compound  space group  method  vibrational free energy F$_{vib}$ at T = 50 K [meV/atom]  vibrational free energy F$_{vib}$ at T = 100 K [meV/atom]  vibrational free energy F$_{vib}$ at T = 200 K [meV/atom]  vibrational free energy F$_{vib}$ at T = 298 K [meV/atom]  vibrational free energy F$_{vib}$ at T = 600 K [meV/atom]  vibrational free energy F$_{vib}$ at T = 1000 K [meV/atom]
cementite-type Pd$_{3}$Si  -  DFT (r2SCAN)  33  29  10  -19  -152  -387
beta-AgI  P63mc  r2SCAN+rVV10  10  -2  -43  -96  -303  -637
cadmium oxide  I4/mcm  DFT (r2SCAN)  44  41  25  0.0  -117  -330
Ag$_{2}$ScAlO$_{4}$  P$\bar{3}$m1  DFT (r2SCAN)  63  61  51  33  -58  -235
BaPd$_{2}$O$_{3}$  I4$_{1}$/amd  DFT (r2SCAN)  55  51  37  14  -94  -294
olivine-type NaYGeO$_{4}$  -  DFT (r2SCAN)  65  63  54  37  -52  -226
Li2O  P42/mnm  DFT (r2SCAN)  80  79  75  64  -2  -144
AgNiGaF$_{6}$  P$\bar{3}$1c  r2SCAN+U  50  47  33  11  -98  -299
BaGd$_{2}$NiO$_{5}$  Immm  r2SCAN+U  50  47  34  11  -97  -297
rock salt gallium nitride  -  DFT (r2SCAN)  62  61  53  36  -50  -222
Fe$_{3}$(BO$_{3}$)$_{2}$  Pnnm  r2SCAN+U  89  88  81  67  -7  -157
CaRu$_{2}$P$_{2}$  I4/mmm  DFT (r2SCAN)  45  43  31  9  -98  -298
ZnFeRhO$_{4}$  Imma  r2SCAN+U  68  67  59  44  -37  -200
ordered Mg$_{0.5}$Hg$_{0.5}$SiP$_{2}$  I$\bar{4}$  DFT (r2SCAN)  51  48  35  13  -94  -292
YScCr$_{2}$O$_{8}$  F222  r2SCAN+U  70  68  59  42  -44  -214
Sr$_{5}$As$_{2}$P$_{6}$  C2/m  r2SCAN+rVV10  35  31  13  -16  -145  -376
K$_{6}$Na$_{3}$AlSb$_{4}$  P6$_{3}$/mmc  r2SCAN+rVV10  20  13  -15  -54  -219  -498
BaB12H12  P31c  DFT (r2SCAN)  188  188  184  178  140  52
tetragonal ZrOS  P4/nmm  DFT (r2SCAN)  58  57  49  32  -56  -230
Ta$_{2}$Mo$_{2}$C$_{3}$  C2/m  DFT (r2SCAN)  68  66  55  38  -53  -228
CaMg$_{2}$Bi$_{2}$  P$\bar{3}$m1  r2SCAN+rVV10  25  19  -5  -41  -194  -456
La2ScVS6  P2_1/c  DFT (r2SCAN)  36  33  17  -10  -133  -356
Ba$_{2}$CuAsO  P2$_{1}$/m  r2SCAN+rVV10  26  21  -3  -37  -186  -444
SrAg$_{2}$Si$_{2}$  I4/mmm  DFT (r2SCAN)  30  25  4  -28  -169  -414
SrAg$_{2}$TiS$_{4}$  I222  DFT (r2SCAN)  30  24  0.0  -35  -183  -439
half-Heusler TaCoSn  F-43m  DFT (r2SCAN)  34  31  15  -12  -137  -362
AlGeTe$_{3}$  P$\bar{3}$1m  r2SCAN+rVV10  25  20  -5  -40  -193  -454
Ga$_{2}$MoO$_{6}$  P4$_{2}$/mnm  DFT (r2SCAN)  71  69  62  47  -34  -195
ZnNiFe$_{4}$O$_{8}$  R3m  r2SCAN+U  65  64  56  41  -42  -207
Cs$_{3}$Sr$_{2}$PaS$_{6}$  C2/m  r2SCAN+rVV10  26  20  -3  -38  -189  -448
BeSnAsP  Cc  DFT (r2SCAN)  50  47  34  12  -95  -295
SrMnO$_{2}$I  Cmcm  r2SCAN+U  48  44  27  1  -118  -334